| Compound | Symmetry | Method | Result |
|---|---|---|---|
| monoclinic KS3 | C2, No. 5 | LDA | cell volume 413.0 Å³; number of formula units Z 4 |
| Mn6SiGe3 | R3m | PBEsol | cell volume (hexagonal axes) 384.5 Å³; number of formula units Z 3 |
| tetragonal PtZnAg2 | P4mm, No. 99 | PBEsol | cell volume (Z = 1) 61.38 Å³ |
| InPbBi | I41md | r2SCAN+rVV10 | cell volume 360.7 Å³; number of formula units Z 4; volume per atom 30.06 Å³ |
| monoclinic Rb2SnMg2Te4 | C2/m, No. 12 | MS0 | cell volume (18 atoms) 661.8 Å³; volume per atom 36.77 Å³ |
| trigonal CoPdCu | P-3m1, No. 164 | PBEsol | cell volume (6 atoms) 73.90 Å³ |
| hexagonal Li8SiO6 | P6_3cm, No. 185 | PET-OMAD-S+D3(BJ) (machine-learned potential) | cell volume (Z = 2) 255.4 Å³ |
| BiTeI | P3m1 | r2SCAN+D4 | cell volume 117.2 Å³; number of atoms in the cell 3; volume per atom 39.06 Å³ |
| tetragonal WPtAg | P4/nmm, No. 129 | TM | cell volume 94.65 Å³; number of formula units Z 2 |
| tetragonal CdHgO2 | P4/mmm, No. 123 | PET-OMat-S (machine-learned potential) | cell volume 57.49 Å³; number of formula units Z 1; volume per atom 14.37 Å³ |
| rhombohedral Ni4AsN7 | R3, No. 146 | r2SCAN | cell volume (hexagonal axes) 337.6 Å³; number of atoms in the cell 36 |
| tetragonal Mg2SnSiN4 | I-42m, No. 121 | r2SCAN | cell volume 193.0 Å³; number of formula units Z 2 |
| tetragonal WPt5 | P4/mmm, No. 123 | MACE-MPA-0 (machine-learned potential) | cell volume 94.27 Å³; number of atoms in the cell 6 |
| tetragonal NH4Rb4Mn2Cl9 | I-4m2, No. 119 | r2SCAN+rVV10 | cell volume (Z = 2) 948.8 Å³ |
| orthorhombic Pb2HgTe3 | Immm, No. 71 | PBE | cell volume (12 atoms) 397.3 Å³; volume per atom 33.11 Å³ |
| tetragonal BaAlAu2Zn | I-4m2, No. 119 | r2SCAN+SOC | cell volume (Z = 2) 228.3 Å³ |